We ran r2SCAN with HSE06 band edges on O vacancy in YOF (space group P21/c) (remark: further charges may be stable) and found that its double donor level (2+/+) above E<sub>v</sub> is 3.32 eV, its double donor level (2+/+) below E<sub>c</sub> is 3.33 eV, its donor level (+/0) above E<sub>v</sub> is 4.41 eV, its donor level (+/0) below E<sub>c</sub> is 2.25 eV, its acceptor level (0/-) above E<sub>v</sub> is 6.09 eV and its acceptor level (0/-) below E<sub>c</sub> is 0.57 eV.
We ran hybrid DFT (HSE06) on terbium substituting for barium (TbBa) in ZnBa<sub>2</sub>Sb<sub>2</sub> (space group Ibam, orthorhombic) (remark: 4f levels left out) and found that its donor level (+/0) above E<sub>v</sub> is 0.77 eV and its donor level (+/0) below E<sub>c</sub> is 0.03 eV.
When Cr on Al's site in wurtzite AlN (space group P63mc) is calculated with hybrid DFT (HSE06), the double donor level (2+/+) above E<sub>v</sub> is 0.15 eV, the double donor level (2+/+) below E<sub>c</sub> is 5.44 eV, the donor level (+/0) above E<sub>v</sub> is 2.50 eV, the donor level (+/0) below E<sub>c</sub> is 3.10 eV, the acceptor level (0/-) above E<sub>v</sub> is 3.59 eV and the acceptor level (0/-) below E<sub>c</sub> is 2.01 eV.
When a sulfur-on-zinc antisite defect (SZn) in ZnS (space group P3m1, trigonal) (Wyck. 1b, frac. coords. 1/3 2/3 0.13) is calculated with hybrid DFT (HSE06), the double acceptor level (-/2-) above E<sub>v</sub> is 2.06 eV and the double acceptor level (-/2-) below E<sub>c</sub> is 1.32 eV.
We ran r2SCAN with HSE06 band edges on a nitrogen vacancy defect (VN) in TiBa<sub>4</sub>N<sub>4</sub> (space group P-1, triclinic) (Wyckoff site 2i, x = 0.08, y = 0.64, z = 0.14) (remark: further charges may be stable) and found that its double donor level (2+/+) above E<sub>v</sub> is 0.70 eV, its double donor level (2+/+) below E<sub>c</sub> is 0.97 eV and its donor level (+/0) below E<sub>c</sub> is 0.02 eV.
We ran r2SCAN with HSE06 band edges on gallium substituting for silicon (GaSi) in TiFe<sub>2</sub>Si (space group Fm-3m, cubic) and found that its acceptor level (0/-) above E<sub>v</sub> is 0.00 eV and its acceptor level (0/-) below E<sub>c</sub> is 1.93 eV.
We ran r2SCAN with HSE06 band edges on nitrogen substituting for oxygen (NO) in Hf<sub>3</sub>SiO<sub>8</sub> (space group I-42m, tetragonal) (Wyckoff site 8i, x = 0.2, y = 0.2, z = 0.42) and found that its triple donor level (3+/2+) above E<sub>v</sub> is 1.19 eV, its triple donor level (3+/2+) below E<sub>c</sub> is 5.12 eV, its acceptor level (0/-) above E<sub>v</sub> is 1.92 eV and its acceptor level (0/-) below E<sub>c</sub> is 4.39 eV.
We ran hybrid DFT (HSE06) on the vacancy–carbon complex (VO–CSi) in quartz (SiO<sub>2</sub>) (space group P3<sub>2</sub>21, trigonal) (remark: some electrons of C_Si–v_O(-3) may be the host's own; C_Si–v_O(-3) may not be converged) and found that its triple acceptor level (2-/3-) above E<sub>v</sub> is 7.73 eV and its triple acceptor level (2-/3-) below E<sub>c</sub> is 0.05 eV.
When a gold-on-yttrium antisite defect (AuY) in Bi<sub>4</sub>Au<sub>3</sub>Y<sub>3</sub> (space group I-43d, cubic) is calculated with r2SCAN+rVV10 with HSE06 band edges (remark: further charges may be stable), the acceptor level (0/-) above E<sub>v</sub> is 0.01 eV, the acceptor level (0/-) below E<sub>c</sub> is 0.74 eV, the double acceptor level (-/2-) above E<sub>v</sub> is 0.03 eV and the double acceptor level (-/2-) below E<sub>c</sub> is 0.72 eV.
We ran hybrid DFT (HSE06) on silicon substituting for boron (SiB) in Ba<sub>3</sub>BO<sub>3</sub>As (space group P6<sub>3</sub>/mmc, hexagonal) and found that its donor level (+/0) above E<sub>v</sub> is 0.64 eV, its donor level (+/0) below E<sub>c</sub> is 1.65 eV, its acceptor level (0/-) above E<sub>v</sub> is 1.11 eV and its acceptor level (0/-) below E<sub>c</sub> is 1.19 eV.
When zirconium substituting for scandium (ZrSc) in AlScO<sub>3</sub> perovskite is calculated with hybrid DFT (HSE06) (remark: further charges may be stable), the donor level (+/0) above E<sub>v</sub> is 5.68 eV and the donor level (+/0) below E<sub>c</sub> is 0.89 eV.
When a molybdenum interstitial (Mo<sub>i</sub>) in TiZrPb<sub>2</sub>O<sub>6</sub> (space group R3m, rhombohedral) is calculated with DD-RSH-CAM (remark: further charges may be stable), the transition level (6+/4+) above E<sub>v</sub> is 1.57 eV, the transition level (6+/4+) below E<sub>c</sub> is 2.79 eV, the double donor level (2+/+) above E<sub>v</sub> is 2.97 eV and the double donor level (2+/+) below E<sub>c</sub> is 1.38 eV.
When the oxygen–oxygen complex (O<sub>i</sub>–O<sub>i</sub>) in cubic Y<sub>2</sub>O<sub>3</sub> is calculated with hybrid DFT (HSE06), the double donor level (2+/+) above E<sub>v</sub> is 0.40 eV, the double donor level (2+/+) below E<sub>c</sub> is 5.26 eV, the donor level (+/0) above E<sub>v</sub> is 0.90 eV, the donor level (+/0) below E<sub>c</sub> is 4.76 eV, the transition level (0/2-) above E<sub>v</sub> is 1.92 eV and the transition level (0/2-) below E<sub>c</sub> is 3.74 eV.
When fluorine substituting for oxygen (FO) in MoLa<sub>6</sub>O<sub>12</sub> (space group R-3, rhombohedral) (18f lattice site located at 0.04, 0.18, 0.89) is calculated with hybrid DFT (HSE06) (remark: further charges may be stable), the donor level (+/0) above E<sub>v</sub> is 2.90 eV and the donor level (+/0) below E<sub>c</sub> is 0.82 eV.
We ran hybrid DFT (HSE06) on a molybdenum vacancy defect (VMo) in MoIn<sub>2</sub>O<sub>6</sub> (space group P4<sub>2</sub>/mnm, tetragonal) (remark: further charges may be stable) and found that its transition level (4+/3+) above E<sub>v</sub> is 0.22 eV, its transition level (4+/3+) below E<sub>c</sub> is 2.10 eV, its transition level (3+/+) above E<sub>v</sub> is 1.05 eV, its transition level (3+/+) below E<sub>c</sub> is 1.27 eV, its donor level (+/0) above E<sub>v</sub> is 1.57 eV and its donor level (+/0) below E<sub>c</sub> is 0.74 eV.
We ran r2SCAN with HSE06 band edges on a lithium vacancy defect (VLi) in AlLiGe (space group F-43m, cubic) and found that its acceptor level (0/-) above E<sub>v</sub> is 0.02 eV and its acceptor level (0/-) below E<sub>c</sub> is 0.40 eV.